compound	space group	method	orbital-resolved DOS at EF for Fe 3d (eV⁻¹ per Fe atom)	orbital-resolved DOS at EF for Pd 4d (eV⁻¹ per Pd atom)	orbital-resolved DOS at EF for Cu 3d (eV⁻¹ per Cu atom)
Cu3FePd12	P4/mmm	r²SCAN	0.74	1.01	0.19